Calculated properties

r2SCAN+U run on rutile MoO₂ finished: conventional cell volume = 69.36 Å³, number of formula units Z = 2, volume per atom = 11.56 Å³
DFT-PBE run on SrNbRu₂Si₂ in #99 finished: volume of the conventional unit cell = 120.5 Å³, number of atoms in the cell = 6
DFT-PBEsol run on Ti2GeNi3 in C2 finished: unit cell volume = 150.6 Å³, number of formula units Z = 2
MACE-MPA-0 (machine-learned potential) run on Ni3Cu3Sn2 in R-3m finished: unit cell volume (hexagonal axes, Z = 3) = 326.4 Å³
DFT-r2SCAN run on Tl₃VO₄ in #44 finished: unit cell volume (Z = 2) = 314.7 Å³, volume per atom = 19.67 Å³
r2SCAN+rVV10 run on PmTaBr₈ in #2 finished: volume of the conventional unit cell = 1504 Å³, number of atoms in the cell = 40, volume per atom = 37.59 Å³
DFT-r2SCAN run on NaLi₃Ag₂Sb₂ in #115 finished: volume of the unit cell = 152.6 Å³, number of formula units Z = 1, volume per atom = 19.07 Å³
DFT-PBEsol run on HfMoN₂ in #58 finished: unit cell volume (8 atoms) = 85.85 Å³
r2SCAN+D3(BJ) run on ThNBr in #129 finished: conventional cell volume = 127.5 Å³, number of formula units Z = 2, volume per atom = 21.26 Å³
DFT-PBEsol run on ScGaN2 in Imma finished: cell volume = 332.6 Å³, number of formula units Z = 8
DFT-r2SCAN run on BiPaO₄ in #166 finished: conventional cell volume (hexagonal axes, 18 atoms) = 248.0 Å³, volume per atom = 13.78 Å³
DFT-r2SCAN run on LaPt₃B in #191 finished: unit cell volume = 175.9 Å³, number of formula units Z = 2
DFT-PBEsol run on Ga₄PAs₃ in #156 finished: conventional cell volume (8 atoms) = 176.1 Å³
DFT-r2SCAN run on Ag₃Au₆Ge in #11 finished: cell volume (20 atoms) = 350.2 Å³
DFT-PBEsol run on Sr₂Sc₂O₅ in #123 finished: cell volume (Z = 1) = 127.6 Å³, volume per atom = 14.18 Å³
DFT (LDA) run on Sc₂CoPb in #123 finished: unit cell volume (Z = 1) = 74.00 Å³
DFT-r2SCAN run on PrPtSb in #186 finished: unit-cell volume (Z = 2) = 149.1 Å³, volume per atom = 24.85 Å³
DFT-r2SCAN run on TaMo₂SiC₄ in #156 finished: cell volume = 100.1 Å³, number of atoms in the cell = 8
r2SCAN+rVV10 run on InAsSe₃ in #160 finished: volume of the unit cell (hexagonal axes, Z = 3) = 363.4 Å³
DFT-r2SCAN run on Cs₁₂Cu₁₁O₁₂ in #5 finished: volume of the unit cell (70 atoms) = 1810 Å³, volume per atom = 25.85 Å³
r2SCAN+rVV10 run on C20H10N4O4 in Cmce finished: conventional cell volume = 1494 Å³, number of formula units Z = 4, volume per atom = 9.830 Å³
Stillinger-Weber (force field) run on hexagonal ZnTe in #186 finished: unit-cell volume (4 atoms) = 113.5 Å³, volume per atom = 28.39 Å³
HSE06+D3 run on MgHg₂Te₃ in #9 finished: cell volume = 790.6 Å³, number of atoms in the cell = 24
r2SCAN+rVV10 run on Sc₂Zr₄O₈Se₂S in #156 finished: unit-cell volume = 240.6 Å³, number of formula units Z = 1